DFT results

| Compound | Space group | System | Method | Remark | Result |
|---|---|---|---|---|---|
| tetragonal ordered In₀.₈Ga₀.₂P₀.₈As₀.₂ | I4̄m2, #119 | at 0.5 GPa | PET-OMat-S (machine-learned potential) | - | volume 25.6 Å3/atom |
| hexagonal YbCdGe | P6̄2m, #189 | - | r2SCAN | - | N(EF) 0.15 per eV per atom |
| double perovskite Ba2ScTaO6 | Fm-3m | - | HSE06 | doubtful: it includes the strain energy of another functional's geometry | heat of formation -3.36 eV atom⁻¹ |
| rhombohedral BaLa₂SnO₆ | R3̄, #148 | - | LDA | without LO-TO splitting | highest phonon wavenumber at q = 0 (without LO–TO splitting) 616 cm^-1 |
| cubic CdSe (110) on tetragonal AgAlS₂ (101) | - | - | r2SCAN+rVV10 | - | ideal work of separation (W_sep) 0.74 J m⁻²; shortest film–substrate distance 2.37 Å; interface dipole -0.42 eV |
| monoclinic C₅H₄BrCl₂CuN | C2/c, #15 | - | HSE06 | - | magnitude of the largest Cu magnetic moment within atomic spheres 0.68 Bohr magnetons |
| tetragonal TlNa₂AgO₂ | I4/mmm, #139 | - | LDA | - | volume 15.8 Å3/atom |
| BaCa(CO3)2 | P21/m | Ca on Ba's site | r2SCAN with HSE06 band edges | - | ZPL (h⁺ capture at q = -2) 5.40 eV; reorganization energy for hole capture by the q = -2 defect 3.09 eV; average phonon energy ⟨ħω⟩ for hole trapping at a defect of charge -2 56 meV; HR factor S, lower limit (h⁺ capture, charge state -2) 55.6; ΔEb (classical, nonradiative hole capture, q = -2) 0.43 eV; peak emission energy Eem for hole capture at charge -2 (if radiative) 2.31 eV |
| (010)-oriented orthorhombic La₂Ru₃Ga₉ surface | Cmcm, #63 | - | r2SCAN | - | surface energy per unit area 1.31 J m⁻² |
| cubic TaV₄W | F4̄3m, #216 | - | PBEsol + SOC | - | λe-ph 0.14; Σλ_ν/λ for the three lowest phonon branches (ν = 1–3) 14 %; Tc 0.00 K; superconducting Tc from anisotropic theory 0.00 K; γ (with electron-phonon mass enhancement) 4.5 mJ/(K² mol of formula units); DOS at EF summed over both spin channels 0.27 per eV per atom |
| In5Te6 | C2/m | - | WC | - | DOS within ~0.4 eV of EF 0.319 states/eV per atom |
| cubic CaCu₃Ga₂Sb₂O₁₂ | Pn3̄, #201 | - | r2SCAN | - | upper limit of the phonon spectrum 732 cm^-1; phonon band center 365 cm^-1; Debye temperature from the mean phonon frequency 701 K; largest phonon band gap 28 cm^-1; ZPE 68.0 meV/atom; specific heat cv at 298 K 0.470 J/g·K |
| orthorhombic BaNi₂Zn₃ | Cmcm, #63 | - | r2SCAN | - | bulk elastic modulus 78 GPa |
| monoclinic MgAg₅Sn | C2/c, #15 | - | r2SCAN | - | N(EF) 0.28 per eV per atom |
| baddeleyite-type HfO₂ | - | pair made of the Li interstitial and a Sc-for-Hf substitution | HSE06 | shallow levels aren't counted | maximum stable defect charge q 1 e |
| SrIrGeSi2 | I4mm | - | r2SCAN | - | 5d orbital population per Ir atom (occupied states) 8.2; occupied Ir 5d band centre relative to EF -3.36 eV; 4s orbital population per Ge atom (occupied states) 1.5; occupied Ge 4s band centre relative to EF -8.55 eV; 4p orbital population per Ge atom (occupied states) 3.0; occupied Ge 4p band centre relative to EF -3.24 eV |
| hexagonal Ca₃PtSn₅ | P6̄2m, #189 | - | r2SCAN | - | imaginary part of the interband dielectric function at 0.5 eV 43; imaginary part of the interband dielectric function at 0.75 eV 28; imaginary part of the interband dielectric function at 1 eV 21; imaginary part of the interband dielectric function at 1.25 eV 29; imaginary part of the interband dielectric function at 1.5 eV 27; imaginary part of the interband dielectric function at 2 eV 22 |
| cubic ZrCo₂Ga | Fm3̄m, #225 | on the lattice of ZrPd2Ga | SOGGA | - | calculated VBM–CBM gap 0.00 eV |
| paraelectric SbSI | - | - | r2SCAN+rVV10 | - | electric field gradient Vzz at Sb -20.0 ×10²¹ V/m²; electric field gradient asymmetry η at the antimony nucleus 0.09; unsigned quadrupole coupling constant (QCC) of Sb 263 MHz; highest nuclear quadrupole resonance frequency of antimony 78.8 MHz; electric field gradient Vzz at S -6.90 ×10²¹ V/m²; electric field gradient asymmetry η at the sulfur nucleus 0.93 |
| monoclinic Sr₂BiRuO₆ | P2₁/c, #14 | - | r2SCAN | - | average net Bader charge per Sr atom 1.63 e; average net Bader charge per Bi atom 1.95 e; average net Bader charge per Ru atom 2.10 e; average net Bader charge per O atom -1.22 e |
| C26H39Cl2N2O4Sc | C2 | - | r2SCAN+rVV10 shifted to the HSE06 gap | - | n(0) 1.70; high-frequency dielectric constant ε∞ 2.88; real refractive index (589 nm) 1.73; birefringence Δn at long wavelengths 0.135; birefringence Δn at 589 nm 0.158; constringence 29 |
| Bi2I4O13 | P212121 | on the r2SCAN structure | r2SCANh | - | calculated smallest valence-to-conduction band separation at the same k-point 4.35 eV |
| rhombohedral ordered HgSe₀.₈S₀.₂ | R3m, #160 | - | r2SCAN+rVV10 | - | volume 28.3 Å3/atom |
| tetragonal SrGe₂P₂ | P4₂mc, #105 | Ge vacancy, site 4e at 0.33 0.5 0.37 | r2SCAN with HSE06 band edges | further charges may be stable | FWHM at 300 K of the luminescence from hole capture by a centre of charge -4 0.27 eV |